Calculated properties

BaKP (F4̄3m)
functional: HSE06+BSE
median ħω of optical transitions: 3.562 eV

rhodium (100) deposited on SRO (010)
functional: r2SCAN+rVV10
work per unit area to separate the interface into two free surfaces: 3.30 J/m^2
minimum interfacial distance: 1.94 Å
contact potential difference: 0.40 eV

ScYO₃ (P6₃cm), (112̄0) surface, outermost layer Sc₃O₆, subsurface Y₆O₆
functional: DFT-r2SCAN
specific surface energy: 1.15 J/m^2

SnAlAgSe₄ (I4̄)
functional: BEEF-vdW
formation energy: -0.51 eV atom⁻¹

BeAg₂GeS₄ (I4̄)
functional: DFT-HSE06
calculated band gap E_g: 2.66 eV

Rh₃Ti₂Y₂ (R3̄m)
functional: DFT-r2SCAN
cell volume per atom: 20.1 Å^3/atom

Ga₂ZnTe₂S₂ (P1)
functional: r2SCAN+rVV10
remark: without LO-TO splitting
maximum zone-center phonon frequency (no LO-TO splitting): 333 cm^-1

AlIn₇P₈ (F4̄3m), interstitial P
functional: r2SCAN+rVV10 with HSE06 band edges
unpaired-electron count n_unp at a net charge of +3: 0.00
unpaired-electron count n_unp at a net charge of +2: 1
unpaired-electron count n_unp at a net charge of +1: 0.00
unpaired-electron count n_unp at a net charge of 0: 1
unpaired-electron count n_unp at a net charge of -1: 0.00

YBO3 (Cmcm)
functional: r2SCAN+rVV10
theoretical density: 4.53 g cm⁻³
energy relative to the most stable decomposition products: -75 meV/atom
E_coh: 7.23 eV atom⁻¹

Se₂S (P1)
functional: r2SCAN+rVV10
bulk modulus B: 15 GPa

Cu₃Cs₅I₂Cl₆ (Cmcm)
functional: r2SCAN+rVV10
energy offset between the first and second valence bands: 0.00 eV

Au3Sn2Sb2 (C2/m)
functional: r2SCAN+rVV10
11 component of the elastic stiffness tensor in Voigt notation: 111 GPa
12 component of the elastic stiffness tensor in Voigt notation: 60.5 GPa
13 component of the elastic stiffness tensor in Voigt notation: 69.2 GPa
22 component of the elastic stiffness tensor in Voigt notation: 121 GPa
23 component of the elastic stiffness tensor in Voigt notation: 70.0 GPa
33 component of the elastic stiffness tensor in Voigt notation: 103 GPa

AlPrO₃ (R3̄c)
functional: r2SCAN shifted to the HSE06 gap
refractive index n (λ → ∞): 2.00
high-frequency relative permittivity: 4.01
index of refraction n for 589 nm light: 2.03
optical birefringence (λ → ∞): 0.022
birefringence Δn at 589 nm: 0.023
Abbe's number: 49

Cu₄Ni (I4/m), +2.4% (001) biaxial strain
functional: optPBE-vdW
mean density of states in a window of roughly ±0.2 eV centred on E_F: 0.445 states/eV per atom
E(ε) − E(0): 4.532 meV/atom
average in-plane normal stress (+ tensile, − compressive): 2.425 GPa

TaTiNb5Pd (Immm)
functional: PET-MAD-S 1.6 (machine-learned potential)
remark: without LO-TO splitting
maximum zone-center phonon frequency (no LO-TO splitting): 229 cm^-1

In₃AsS₃ (Cm), conduction-band electrons
functional: r2SCAN+SOC
remark: The undoped crystal's own electrons and holes change the coefficient by 10 μV/K or more up to 10¹⁸ per cm³ at 900 K, and the second set's often at heavier doping and lower temperature too. Those values hang on the gap, and on giving electrons and holes the same relaxation time. r2SCAN usually makes a gap too narrow. HSE06 gives these bands a gap of 1.25 eV
maximum S²σ/τ at room temperature: 1.5 ×10¹⁰ W/(m K² s)
maximum S²σ/τ at 600 K: 4.2 ×10¹⁰ W/(m K² s)
maximum S²σ/τ at 900 K: 7.5 ×10¹⁰ W/(m K² s)